Simulation summary

Calculations on InGaS3 (space group P61) with r2SCAN meta-GGA yield an average on-site force constant of In of 138 N/m, an average on-site force constant of Ga of 188 N/m and an average on-site force constant of S of 136 N/m.
Calculations on Na₂NpTi₂S₆ (space group #12) with r2SCAN meta-GGA yield an enthalpy of formation of -1.67 eV per atom.
Calculations on ZrPd₅Sn (space group #123) with r2SCAN meta-GGA yield an enthalpy of formation of -0.68 eV per atom.
Calculations on BiCrGeO₅ (space group #2) with r²SCAN+U yield a largest on-site spin moment (sphere-integrated) of 2.38 μ_B and a stabilization energy of the best altermagnetic state over the best competing magnetic state of -1.1 meV per magnetic atom.